DFT results

Q: What does DFT-PBE give for SnScSbS4 in I-4m2, no. 119?
A: The volume of the unit cell is 334.2 Å³ and the number of formula units Z is 2.

Task: estimate the DFT-r2SCAN result for RbK3(O2)4 in I4/mmm, no. 139.
Answer: unit cell volume (24 atoms) 458.2 Å³

Q: What does DFT-r2SCAN give for Ba7Sb3N2 in I4/mmm, no. 139?
A: The cell volume V is 850.1 Å³ and the number of atoms in the cell is 24.

Q: What does r2SCAN+U give for LiCuMg3Ni3O8 in R-3m, no. 166?
A: The volume of the conventional unit cell (hexagonal axes) is 435.4 Å³ and the number of atoms in the cell is 48.

Q: What does r2SCAN+rVV10 give for HgCdTe2 in P-4m2, no. 115?
A: The volume of the conventional unit cell is 138.6 Å³ and the number of atoms in the cell is 4.

Task: estimate the PET-MAD-S 1.6 (machine-learned potential) result for PtGaGe in F-43m, no. 216.
Answer: unit-cell volume 211.0 Å³ and number of formula units Z 4

Task: estimate the DFT-PBEsol result for VRuGe in P-6m2, no. 187.
Answer: unit cell volume (3 atoms) 41.29 Å³ and volume per atom 13.76 Å³

Q: What does r2SCAN+U give for Sr3CrF8 in Pmmm, no. 47?
A: The cell volume V is 180.2 Å³ and the number of atoms in the cell is 12.

Q: What does PET-MAD-S 1.6 (machine-learned potential) give for In4PAsSb2 in Amm2, no. 38?
A: The unit cell volume is 492.8 Å³ and the number of formula units Z is 2.

Q: What does rev-vdW-DF2 give for CaPb2BiAuS5 in Cm, no. 8?
A: The unit cell volume (Z = 2) is 506.8 Å³.

Q: What does DFT-PBEsol give for PrNi5 in P6/mmm, no. 191?
A: The cell volume V is 81.54 Å³, the number of atoms in the cell is 6 and the volume per atom is 13.59 Å³.

Q: What does DFT-r2SCAN give for PtAl4Ge in P4/mmm, no. 123?
A: The unit cell volume (6 atoms) is 106.8 Å³.

Task: estimate the DFT-PBE result for half-Heusler HoNiBi.
Answer: unit cell volume 270.1 Å³ and number of formula units Z 4

Task: estimate the DFT-PBEsol result for α-Sn.
Answer: cell volume V 279.7 Å³ and number of atoms in the cell 8

Q: What does SevenNet-l3i5 (machine-learned potential) give for Rb2AgZrOF5 in I4mm, no. 107?
A: The volume of the conventional unit cell (Z = 2) is 383.2 Å³.

Q: What does DFT-r2SCAN give for Li2HgPb5 in Cmcm, no. 63?
A: The cell volume V (32 atoms) is 843.5 Å³.

Task: estimate the DFT-PBE result for wurtzite ZnSe.
Answer: volume of the unit cell 94.32 Å³ and number of formula units Z 2

Task: estimate the DFT-r2SCAN result for Ba4Pd2PtO10 in P21/c, no. 14.
Answer: volume of the unit cell 519.5 Å³, number of formula units Z 2 and volume per atom 15.28 Å³

Q: What does r2SCAN+rVV10 give for LiNbN2 in I41/amd, no. 141?
A: The cell volume is 159.5 Å³ and the number of atoms in the cell is 16.

Task: estimate the DFT-PBEsol result for HfNbTiN3 in P3m1.
Answer: conventional cell volume 62.41 Å³, number of formula units Z 1 and volume per atom 10.40 Å³

Task: estimate the DFT-PBE result for TaVP2 in Imm2, no. 44.
Answer: unit cell volume (8 atoms) 117.2 Å³

Q: What does DFT-r2SCAN give for Cd3Pt4Ag in I4/mmm, no. 139?
A: The volume of the unit cell (Z = 2) is 268.4 Å³ and the volume per atom is 16.77 Å³.

Q: What does DFT-r2SCAN give for YScIn2N4 in Pmm2, no. 25?
A: The cell volume V is 103.1 Å³ and the number of formula units Z is 1.

Q: What does DFT-PBEsol give for PdAgSn6 in R-3?
A: The cell volume V (hexagonal axes, Z = 3) is 582.5 Å³ and the volume per atom is 24.27 Å³.